crystal  space group  system  functional  remark  result
monoclinic HfTi5C5  No. 12  neutral vacancy on the C sublattice  DFT-r2SCAN  -  E_vac (most electronegative element) 1.04 eV; change in net spin moment caused by a single vacancy 0.00 μ_B
monoclinic divanadium pentoxide (V2O5)  No. 9  N-for-O substitution, 4a site at (0.33, 0.5, 0.32)  r2SCAN with HSE06 band edges  further charges may be stable  300 K emission peak width (FWHM) for capture of a VBM hole by the -1 charge state 0.61 eV
tetragonal MgAg2Al  No. 123  -  DFT-r2SCAN  -  abs. cross section per particle volume (small sphere in water, 400–700 nm) 10 μm²/μm³; abs. cross section per particle volume (small sphere in water, 700–1350 nm) 4.6 μm²/μm³
Cu2ZnSiS4  Pmn21  Zn on Si's site, in the growth that favours it most  r2SCAN with HSE06 band edges  -  energy of formation for net charge 0 with the electron chemical potential at the VBM 2.58 eV; energy of formation for net charge -1 with the electron chemical potential at the VBM 2.76 eV; energy of formation for net charge -2 with the electron chemical potential at the VBM 3.36 eV
GaAl2BP4  Pmm2  -  SOGGA11-X  -  theoretical E_g 3.55 eV
La7PBr12  R-3  -  DFT-HSE06  -  theoretical direct band gap 0.17 eV; theoretical fundamental gap including spin–orbit effects 0.17 eV; theoretical direct gap E_g,dir with spin-orbit coupling included 0.17 eV
rhombohedral Sc4NiPdCu2  No. 166  -  DFT-r2SCAN  -  DOS at E_F 0.72 per eV per atom
Ti6O  P-31c  dilute Mg solute on Ti's site  DFT-r2SCAN  -  solution energy at the solubility limit 0.93 eV; solute-induced volume change 2.3 Å³ per solute atom
monoclinic Y6P5Se  No. 12  -  DFT-r2SCAN  -  CIELAB lightness L* 65; a* coordinate in CIELAB color space -1; CIELAB yellow-blue coordinate b* 0.00; C*_ab 1
orthorhombic Mn2O3Br  No. 62  -  r2SCAN+U  -  hole effective mass along the a axis 1.4 mₑ; hole eff. mass (b direction) 2.4 mₑ
triclinic C9H10CeNO12  No. 2  -  r2SCAN+rVV10  -  cell volume per atom 9.3 Å^3/atom
trigonal KMnIrO6  No. 149  -  DFT-r2SCAN  -  maximum sphere-projected spin moment 2.30 μ_B
monoclinic CuBSeS  No. 9  conduction electrons  HSE06 + spin-orbit coupling  -  maximum PF/τ at room temperature with a Seebeck coefficient of at least 100 μV/K in magnitude 2.7 ×10¹⁰ W/(m K² s); maximum PF/τ at 600 K with a Seebeck coefficient of at least 100 μV/K in magnitude 12 ×10¹⁰ W/(m K² s)
FeIr2Rh  -  (100) slab, t_film ≈ 8 Å, surface ∥ parent {110}_tet, Co replacing the outermost Fe  DFT-PBEsol  -  DOS within ~0.2 eV of E_F 1.420 states/eV per atom; spin polarization ratio near the Fermi energy -11.03 %; maximum local spin moment 2.511 μ_B
orthorhombic Li3Cl2At  No. 44  (001)-plane biaxial strain: +2.4%  HISS  -  theoretical E_g 4.70 eV
orthorhombic In2AmTe4  No. 66  -  r2SCAN+rVV10  -  In 5s contribution to N(E_F) in states per eV per In atom 0.004; In 5p contribution to N(E_F) in states per eV per In atom 0.002; Am 6d contribution to N(E_F) in states per eV per Am atom 0.010; Am 5f contribution to N(E_F) in states per eV per Am atom 0.47; Te 5s contribution to N(E_F) in states per eV per Te atom 0.001; Te 5p contribution to N(E_F) in states per eV per Te atom 0.012